MgAl2B6 in P6/mmm by r2SCAN (remark: metallic, and in good metals electrons carry most of the heat) → electronic part of the thermal conductivity at 300 K derived from the electrical resistivity via the W–F law 260 W/m-K, Pugh's ratio B/G 1.32, longitudinal wave velocity 11.1 km/s, shear-wave speed c_s 6.84 km/s, average sound velocity 7.55 km/s, Debye temperature (Θ_D) 1093 K, minimum lattice thermal conductivity 3.3 W/m-K
Zr6CuBi2 in P-62m by r2SCAN (remark: metallic, and in good metals electrons carry most of the heat) → electronic part of the thermal conductivity at 300 K derived from the electrical resistivity via the W–F law 12 W/m-K, Pugh's ratio B/G 1.82, longitudinal wave velocity 4.74 km/s, shear-wave speed c_s 2.67 km/s, average sound velocity 2.97 km/s, Debye temperature (Θ_D) 314 K, minimum lattice thermal conductivity 0.71 W/m-K
BaMgAu2Zn in I-4m2 by r2SCAN (remark: metallic, and in good metals electrons carry most of the heat) → electronic part of the thermal conductivity at 300 K derived from the electrical resistivity via the W–F law 39 W/m-K, Pugh's ratio B/G 3.07, longitudinal wave velocity 3.01 km/s, shear-wave speed c_s 1.43 km/s, average sound velocity 1.61 km/s, Debye temperature (Θ_D) 167 K, minimum lattice thermal conductivity 0.39 W/m-K
RhAuZn2 in P4/mmm by r2SCAN (remark: metallic, and in good metals electrons carry most of the heat) → electronic part of the thermal conductivity at 300 K derived from the electrical resistivity via the W–F law 100 W/m-K, Pugh's ratio B/G 2.49, longitudinal wave velocity 4.56 km/s, shear-wave speed c_s 2.33 km/s, average sound velocity 2.61 km/s, Debye temperature (Θ_D) 320 K, minimum lattice thermal conductivity 0.87 W/m-K
HfZrMoCu in F-43m by r2SCAN (remark: metallic, and in good metals electrons carry most of the heat) → electronic part of the thermal conductivity at 300 K derived from the electrical resistivity via the W–F law 39 W/m-K, Pugh's ratio B/G 2.50, longitudinal wave velocity 4.77 km/s, shear-wave speed c_s 2.43 km/s, average sound velocity 2.73 km/s, Debye temperature (Θ_D) 312 K, minimum lattice thermal conductivity 0.79 W/m-K
MoB3 in R-3m by r2SCAN (remark: metallic, and in good metals electrons carry most of the heat) → electronic part of the thermal conductivity at 300 K derived from the electrical resistivity via the W–F law 38 W/m-K, Pugh's ratio B/G 1.20, longitudinal wave velocity 10.1 km/s, shear-wave speed c_s 6.33 km/s, average sound velocity 6.97 km/s, Debye temperature (Θ_D) 993 K, minimum lattice thermal conductivity 2.9 W/m-K
TiRh4Al5 in P4/mmm by r2SCAN (remark: metallic, and in good metals electrons carry most of the heat) → electronic part of the thermal conductivity at 300 K derived from the electrical resistivity via the W–F law 45 W/m-K, Pugh's ratio B/G 1.75, longitudinal wave velocity 6.65 km/s, shear-wave speed c_s 3.79 km/s, average sound velocity 4.21 km/s, Debye temperature (Θ_D) 523 K, minimum lattice thermal conductivity 1.4 W/m-K
BaRh3Ga2 in P6/mmm by r2SCAN (remark: metallic, and in good metals electrons carry most of the heat) → electronic part of the thermal conductivity at 300 K derived from the electrical resistivity via the W–F law 57 W/m-K, Pugh's ratio B/G 2.05, longitudinal wave velocity 4.85 km/s, shear-wave speed c_s 2.64 km/s, average sound velocity 2.94 km/s, Debye temperature (Θ_D) 332 K, minimum lattice thermal conductivity 0.81 W/m-K